When a sheet of TiSbSe4 (C2/m) (2 layers thick) is calculated with HSE06+D3(BJ), the calculated band-gap energy is 0.00 eV.
We ran r2SCAN on Ba5Ir2 (C2/c) (remark: metallic, and in good metals electrons carry most of the heat) and found that its Pugh ratio (K/G) is 2.42, its longitudinal wave speed c_L is 2.21 km/s, its transverse speed of sound is 1.14 km/s, its average speed of sound is 1.28 km/s, its Θ_D is 113 K and its minimum lattice thermal conductivity is 0.22 W/mK.
When BaSrAg2S2F2 (P4mm) is calculated with r2SCAN, the principal EFG component V_zz at the Ag site is 1.33 ×10²¹ V/m², the silver electric field gradient (EFG) asymmetry parameter is 0.35, the principal EFG component V_zz at the Ba site is -0.012 ×10²¹ V/m², the barium electric field gradient (EFG) asymmetry parameter is 0.00, the size of the Ba NMR quadrupolar coupling C_Q is 0.066 MHz and the highest zero-field quadrupole resonance frequency of the Ba nuclei is 0.033 MHz.
We ran r2SCAN+U on BiNiTaO6 (P42nm) and found that its mean local plus induced spin moment per Ni atom is 2 Bohr magnetons.
We ran r2SCAN+rVV10 on a film of NiAl(110) on HfO2(111) (baddeleyite type) (remark: this method failed a lab check: a work of adhesion's change between two substrates) and found that its interfacial cleavage energy is 1.15 J m-2, its interfacial work of adhesion (bounded above by 2γ of the metal) is 1.15 J m-2 and its contact angle θ is 115 °.
We ran r2SCAN on cubic BaFeO3 (Pm-3m) (remark: doubtful) and found that its degree of spin polarisation around E_F is 35.01 %.
When antisite N on the Ga sublattice in GaAl3N4 (Cm) is calculated with r2SCAN with HSE06 band edges, the no. of unpaired electrons for defect charge +2 is 0.00, the no. of unpaired electrons for defect charge +1 is 1, the no. of unpaired electrons for defect charge 0 is 0.00, the no. of unpaired electrons for defect charge -1 is 1, the no. of unpaired electrons for defect charge -2 is 0.00 and the no. of unpaired electrons for defect charge -3 is 1.
When La4MoSbSe2 (P2/m) is calculated with PBEsol (remark: without LO-TO splitting), the maximum zone-center phonon frequency (no LO-TO splitting) is 161 cm⁻¹.
When Bi6TiO8(PO4)2 (C2) is calculated with r2SCAN with spin–orbit coupling, the hole-band spin splitting is 7 meV and the conduction-band spin splitting is 0.00 meV.
We ran r2SCAN on La4Pt2O (I4/mmm) and found that its Fermi-level DOS including spin-orbit effects is 0.73 per eV per atom and its cohesive energy with SOC is 5.64 eV per atom.
When CaMgF4 (P4/nbm) is calculated with HSE06, the calculated lowest direct bandgap is 9.33 eV and the calculated E_g (with SOC) is 9.32 eV.
When CaYPd4Ge2 (P-6m2) is calculated with r2SCAN (remark: metallic, and in good metals electrons carry most of the heat), the Pugh ratio (K/G) is 2.34, the longitudinal wave speed c_L is 4.34 km/s, the transverse speed of sound is 2.26 km/s, the average speed of sound is 2.53 km/s, the Θ_D is 284 K and the minimum lattice thermal conductivity is 0.70 W/mK.
When Li2CaNpSe4 (P2/m) is calculated with r2SCAN, the shortest Np–Se distance is 2.78 angstrom, the shortest Li–Se distance is 2.79 angstrom and the shortest Ca–Se distance is 2.92 angstrom.
When a-HfLaSiOx (Hf:La:Si = 74:17:9) is calculated with r2SCAN+rVV10 (remark: a learned potential made the glass), the material density is 8.27 g/cc.
When the (100) surface of In2Ga3As4Sb (I-4m2) (4.2 Å film) is calculated with PBEsol, the CBM depth below vacuum is 3.96 eV.
When LuCuO3 (Pnma) is calculated with r2SCAN, the size of the Cu NMR quadrupolar coupling C_Q is 77.3 MHz and the highest zero-field quadrupole resonance frequency of the Cu nuclei is 38.6 MHz.